DFT results

DFT (r2SCAN) predicts that AlIrTiZn in No. 216 has a Froehlich coupling parameter of the electron polaron of 0.594, an E_b (electron polaron) of 14 meV, a polaron mass for electrons of 1.4 m_0, a hole polaron coupling constant (Froehlich alpha) of 0.463, a polaron binding energy E_p (holes) of 11 meV and a polaron-renormalised hole mass of 0.92 m_0.

hybrid DFT (HSE06) predicts that Ba4ClO18Os6 in No. 197 has a calculated band-gap energy of 0.0 eV.

DFT (r2SCAN) gives CoFe8 in No. 139 a volume per atom of 12 Å^3/atom.

SevenNet-0 (machine-learned potential) predicts that BeCdS4Zn2 in No. 160 has a heat of formation of -0.8 eV atom⁻¹.

r2SCAN+rVV10 gives the (001) surface of PdAl31Bi16Sb16 in C2 a specific surface energy of 0.8 J/m^2.

DFT (r2SCAN) gives AlNi4Si3 in No. 146 a B_0 of 199 GPa.

hybrid DFT (HSE06) gives Ni on Al's site in amorphous Al3O3N (remark: this method failed its lab check in oxides; a learned potential made the glass; often metastable) a σ[ε(-1/-2)] over sites, level referenced to the VBM of 0.78 eV.

r2SCAN+rVV10 predicts that BrI7Pb4 in No. 156 has a Bader partial charge averaged over Pb sites of 1.02 e, a Bader partial charge averaged over I sites of -0.50 e and a Bader partial charge averaged over Br sites of -0.61 e.

DFT (r2SCAN) predicts that ScNb2Al4 in I4/mmm has a heat of formation of -0.4 eV atom⁻¹.

DFT (PBEsol) gives CsORb in No. 160 (remark: without LO-TO splitting) a top zone-centre optical mode of 278 cm-1.

HSE06 + SOC predicts that n-type conduction in LiO2Sc in No. 141 has a maximum PF/τ at 300 K of 8.6 ×10¹⁰ W/(m K² s), a maximum PF/τ at 600 K of 26 ×10¹⁰ W/(m K² s) and a maximum PF/τ at 900 K of 50 ×10¹⁰ W/(m K² s).

MACE-MPA-0 (machine-learned potential) predicts that H5RhSr2 in No. 107 has a B_0 of 45 GPa.

hybrid DFT (HSE06) predicts that Cl on O's site in amorphous La2Hf2O7 (remark: this method failed its lab check; a learned potential made the glass; the carrier often lies away from the defect) has a σ[ε(+1/0)] over sites, level referenced to the VBM of 0.21 eV, a σ[ε(0/-1)] over sites, level referenced to the VBM of 0.27 eV and a σ[ε(+1/-1)] over sites, level referenced to the VBM of 0.14 eV.

r2SCAN + SOC gives HfCoP in Pnma (remark: The undoped crystal's own electrons and holes change the coefficient by 10 μV/K or more up to 10²¹ per cm³ at 300 K, up to 10²¹ at 600 K and up to 10²¹ at 900 K, and the second set's often at heavier doping and lower temperature too. Those values, of which some even have their sign reversed, hang on the overlap, and on giving electrons and holes the same relaxation time. r2SCAN can close a real gap. HSE06 gives these bands no gap) an undoped electrical conductivity over relaxation time at 300 K of 16 ×10¹⁸ per Ω m s, an undoped electrical conductivity over relaxation time at 600 K of 23 ×10¹⁸ per Ω m s and an undoped electrical conductivity over relaxation time at 900 K of 30 ×10¹⁸ per Ω m s.

DFT (r2SCAN) predicts that TiRhPdAl in I-4m2 has a PDOS(E_F) of titanium 3d orbitals per eV per atom of Ti of 0.51, a PDOS(E_F) of rhodium 4d orbitals per eV per atom of Rh of 0.22, a PDOS(E_F) of palladium 4d orbitals per eV per atom of Pd of 0.18 and a PDOS(E_F) of aluminum 3p orbitals per eV per atom of Al of 0.19.

HSE06+BSE predicts that C2CdN2Se2 in No. 12 (pressurized to 0.5 GPa) has a binding energy of the first direct exciton of 0.729 eV and a lowest bright exciton energy of 2.606 eV.

r2SCAN+rVV10 predicts that Ge3S5Se in No. 8 (+1% (001) biaxial strain) has a lowest zone-center optical phonon frequency (negative if imaginary) of 75.71 cm-1.

DFT (r2SCAN) gives Li2C2O4 in P21/c a B_0 of 29 GPa.

DFT (r2SCAN) gives Li2CoGeS4 in Pc an electron effective mass of 2.90 m_0.

DFT (r2SCAN) gives hcp Zn in No. 194 an electrical resistivity of a square nanowire 8 nm wide at 300 K (r2SCAN, with any SOC correction) of 14.4 uOhm cm, an electron mean free time in the Drude model at 300 K of 9.3 fs, a phonon-limited resistivity at 77 K from the Ziman formula (r2SCAN, including any spin-orbit correction) of 1.25 uOhm cm, an intraband plasma energy at the r2SCAN level of 9.28 eV, a relative increase in electron-phonon resistivity with temperature at 300 K in r²SCAN (spin-orbit correction included, if any) of 0.346 % per K and a ρ_max/ρ_min over directions (r2SCAN, SOC-corrected where applicable) of 1.16. When it is measured, the plasma energy is 10 eV.

DFT (r2SCAN) gives Li6O7Pt2 in No. 2 a closest Li–O contact distance of 1.91 angstrom and a closest Pt–O contact distance of 2.00 angstrom.

r2SCAN+U shifted to the HSE06 gap gives F6NiRbSc in No. 74 a refractive index n_a at 589 nm of 1.47, a refractive index at 589 nm for light polarized along b of 1.45 and an index of refraction along c at a wavelength of 589 nm of 1.46.

r2SCAN + SOC predicts that Co2PtTi2 in No. 63 has a Ti orbital moment for magnetization along the a axis of -0.001 μ_B and a Co orbital moment for magnetization along the a axis of 0.052 μ_B.

r2SCAN with HSE06 band edges predicts that the point defect W_{Zn} in monoclinic O6Sr2WZn (remark: further charges may be stable; The perfect crystal gains by a distortion that a defect or a carrier set off in another calculation, so it is probably unstable at 0 K, and these numbers are for the undistorted form) has a number of unpaired electrons per defect of charge +4 of 0.00, a number of unpaired electrons per defect of charge +1 of 3, a number of unpaired electrons per defect of charge 0 of 2, a number of unpaired electrons per defect of charge -1 of 1 and a number of unpaired electrons per defect of charge -2 of 0.00.